Calculated properties

Calculations on Ni5 Y1 Zn7 (space group Imm2) with r2SCAN, harmonic yield a vibrational entropy at 298 K by r2SCAN of 436 J/(mol K), a highest phonon at Γ without the LO shift by r2SCAN of 303 cm⁻¹, a most imaginary phonon (negative, or 0 if there is none) by r2SCAN of 0 cm⁻¹, a lowest optical phonon at Γ (negative if imaginary) by r2SCAN of 79 cm⁻¹, a mean phonon frequency by r2SCAN of 163 cm⁻¹ and a zero-point energy by r2SCAN of 30.4 meV per atom.
With r2SCAN+U, we obtain for Mg2 O3 V1 (space group Immm) an isochoric heat capacity (50 K) of 3.6 J/(mol K), an isochoric heat capacity (100 K) of 28.2 J/(mol K), an isochoric heat capacity (200 K) of 84.0 J/(mol K), an isochoric heat capacity (298 K) of 112.2 J/(mol K), an isochoric heat capacity (600 K) of 138.6 J/(mol K) and an isochoric heat capacity (1000 K) of 145.8 J/(mol K).
With r²SCAN, we obtain for Li1 Sm1 Sn1 (space group P6₃mc) (remark: 4f levels left out) an energy above hull of 0.0 meV/atom, a states at Fermi level of 0.17 per eV per atom, an unenhanced Sommerfeld coefficient of 1.20 mJ/(mol K²), a density of 6.27 g/cm³ and a formation energy with spin-orbit coupling of -0.773 eV/atom.
Calculations on Au3 Ga5 Sc2 (space group Cmc2₁) with r²SCAN yield an energy above hull of 4 meV/atom, a cohesive energy of 3.81 eV/atom, a states at Fermi level of 0.25 per eV per atom, an unenhanced Sommerfeld coefficient of 5.9 mJ/(mol K²), a density of 9.57 g/cm³ and a formation energy with spin-orbit coupling of -0.583 eV/atom.
Calculations on Hf₀.₈₃Ti₀.₀₉Ta₀.₀₈Ox glass with r2SCAN+rVV10 (remark: a learned potential made the glass) yield a vibrational entropy at 300 K of 2.41 k_B per atom and a zero-point energy of 68.8 meV/atom.
Calculations on Ca1 Ga4 Pt2 (space group Pnma) with r²SCAN yield an energy above hull of 10 meV/atom, a cohesive energy of 4.31 eV/atom, a states at Fermi level of 0.37 per eV per atom, an unenhanced Sommerfeld coefficient of 6.09 mJ/(mol K²), a density of 9.61 g/cm³ and a formation energy with spin-orbit coupling of -0.756 eV/atom.
With r2SCAN+rVV10, we obtain for Br5 Pd1 Rb2 (space group P4/mmm) an energy above hull of 7 meV/atom, a cohesive energy of 2.91 eV/atom, a states at Fermi level of 0.07 per eV per atom, an unenhanced Sommerfeld coefficient of 1.28 mJ/(mol K²) and a density of 4.13 g/cm³.
With r²SCAN, we obtain for Hf2 Zn1 Zr1 (space group P4/mmm) an energy above hull of 55 meV/atom, a cohesive energy of 5.08 eV/atom, a states at Fermi level of 0.93 per eV per atom, an unenhanced Sommerfeld coefficient of 8.80 mJ/(mol K²), a density of 10.43 g/cm³ and a formation energy with spin-orbit coupling of -0.108 eV/atom.